Calculated properties

ScSi2 (space group Cmcm)
functional: PBEsol
calculated band gap: 0.00 eV

LuS₂ (space group #14)
functional: HSE06
calculated band gap: 0.95 eV

YTaGe (space group P4/nmm)
functional: r2SCAN
calculated band gap: 0.00 eV

NaMg₂AlSe₄(1 0 0) surface (space group #121), 12.6 Å thick layer
functional: PBEsol
calculated band gap: 1.62 eV

MgAg9In2 (space group P4/mmm)
functional: r2SCAN
calculated band gap: 0.00 eV

MoNi9Zn2 (space group P4/mmm)
functional: r2SCAN
calculated band gap: 0.00 eV

Co₂NiPt (space group #123)
functional: r2SCAN
calculated band gap: 0.00 eV

HfZn2Al (space group P4/mmm)
functional: r2SCAN
calculated band gap: 0.00 eV

KNa2P (space group Pmmn), +1.5% biaxial strain in the (001) plane
functional: RS-DDH
calculated band gap: 1.06 eV

GeTe (space group Pnma)
functional: HSE06 with spin-orbit coupling
calculated band gap: 0.57 eV
lab value: GeTe (amorphous): optical gap 0.7 eV (amorphous)

BaPbS2 (space group P21/c)
functional: HSE06
calculated band gap: 2.23 eV

NiRhAl2 (space group Imm2), on the lattice of NiAgAl2
functional: PBEsol
calculated band gap: 0.00 eV